Computed values

Crystal	Space group	System	Theory	Result
ordered Mg0.5Cd0.5Te	Pm	calculated at 300 K	r²SCAN+rVV10	intragrain lattice thermal conductivity along a for a grain size of 100 nm 0.83 W m⁻¹ K⁻¹; phonon thermal conductivity in the b direction inside one 100 nm grain 2.3 W m⁻¹ K⁻¹; c-axis lattice thermal conductivity of a single 100 nm grain 0.85 W m⁻¹ K⁻¹
β-MoO3	P21/c	holes	HSE06+SOC	maximum power factor divided by relaxation time at room temperature 30 ×10¹⁰ W/(m K² s); maximum power factor divided by relaxation time at 600 K 52 ×10¹⁰ W/(m K² s); maximum power factor divided by relaxation time at 900 K 64 ×10¹⁰ W/(m K² s)
LiUO5B	P21/c	calculated at 300 K	DFT-r2SCAN	frequency at 50% cumulative lattice thermal conductivity 45 cm-1; frequency at 90% cumulative lattice thermal conductivity 122 cm-1
Sn3Mg4O10	P-1	-	DFT-r2SCAN	heat of formation -2.37 eV atom⁻¹
Mo0.75W0.25Se2 on PtSeS	-	-	r²SCAN+rVV10 with HSE06 band edges	CBO (Mo0.75W0.25Se2 relative to PtSeS) 0.754 eV
PO2	P21/c	-	r²SCAN+D3(BJ)	computed minimum direct energy gap 5.233 eV
Pt0.5Ir0.5Ge	Pnma	random solid solution	DFT-r2SCAN	alloy formation energy relative to the end members -48.6 meV per atom; interaction parameter Ω -0.389 eV per shared site; density ρ 13.87 g cm⁻³; excess volume relative to Vegard's law -0.6 %
C16H24B2P2	P-1	-	DFT-HSE06	computed band-gap energy 5.00 eV